DFT results

At the r²SCAN+rVV10 level, CuNa2CsS2 (I4/mmm) shows an energy above hull of 10 meV/atom, a cohesive energy of 3.29 eV/atom and a density of 3.12 g/cm³.

At the r²SCAN+rVV10 level, C6H12N2O8S2 (P-1) shows an energy above hull of 134 meV/atom, a cohesive energy of 4.45 eV/atom and a density of 1.80 g/cm³.

At the r²SCAN+rVV10 level, C18H12 (C2/c) shows an energy above hull of 136 meV/atom, a cohesive energy of 5.55 eV/atom and a density of 1.38 g/cm³.

At the r²SCAN+rVV10 level, C9H13N3O3 (P-1) shows an energy above hull of 246 meV/atom, a cohesive energy of 4.62 eV/atom and a density of 1.49 g/cm³.

According to r2SCAN, ZnMg3O4 (Cmmm) has an energy above hull of 24 meV/atom, a cohesive energy of 4.86 eV/atom and a density of 4.47 g/cm³.

According to r2SCAN, Fe2Pr2O3Se2 (I4/mmm) (remark: 4f levels left out) has an energy above hull of 43 meV/atom, a density of 6.48 g/cm³ and a net moment without 4f moments of 0.00 μB per formula unit.

According to r2SCAN, LiNaCsH3 (Cmcm) has an energy above hull of 35 meV/atom, a cohesive energy of 2.03 eV/atom and a density of 2.73 g/cm³.

At the r²SCAN+rVV10 level, PbAgSr2Cl8 (P-1) shows an energy above hull of 53 meV/atom, a cohesive energy of 3.64 eV/atom, a density of 3.93 g/cm³ and a formation energy with spin-orbit coupling of -1.895 eV/atom.

At the r²SCAN+rVV10 level, C10H8Dy2N4O14S (C2/c) (remark: 4f levels left out) shows an energy above hull of 103 meV/atom and a density of 3.03 g/cm³.

At the r2SCAN level, ZnSrOS (Pnma) shows an energy above hull of 9 meV/atom, a cohesive energy of 4.31 eV/atom and a density of 4.28 g/cm³.

At the r2SCAN level, BiGaPd2Zr2 (I-42d) shows an energy above hull of 0.0 meV/atom, a cohesive energy of 4.83 eV/atom, a density of 8.85 g/cm³ and a formation energy with spin-orbit coupling of -0.695 eV/atom.

At the r²SCAN+rVV10 level, In2Na2GeS6 (Cc) shows an energy above hull of 9 meV/atom, a cohesive energy of 3.65 eV/atom and a density of 3.27 g/cm³. In the lab, it shows a density of 3.256 g/cm³ (monoclinic, from X-ray cell).

According to r2SCAN, SnTb2S5 (Pbam) (remark: 4f levels left out) has an energy above hull of 8 meV/atom, a density of 5.91 g/cm³ and a formation energy with spin-orbit coupling of -1.676 eV/atom. In the lab, it shows a density of 6.002 g/cm³ (orthorhombic, from X-ray cell).

At the r²SCAN+rVV10 level, Tl3RbCs2Cl6 (C2/m) shows an energy above hull of 42 meV/atom, a cohesive energy of 3.17 eV/atom, a density of 4.59 g/cm³ and a formation energy with spin-orbit coupling of -1.681 eV/atom.

At the r2SCAN level, CePaS4 (I41/amd) shows an energy above hull of 0.0 meV/atom, a cohesive energy of 5.77 eV/atom and a density of 5.84 g/cm³.

At the r²SCAN+rVV10 level, Hg2TlCs3Br8 (P-3m1) shows an energy above hull of 55 meV/atom, a cohesive energy of 2.51 eV/atom, a density of 4.84 g/cm³ and a formation energy with spin-orbit coupling of -1.214 eV/atom.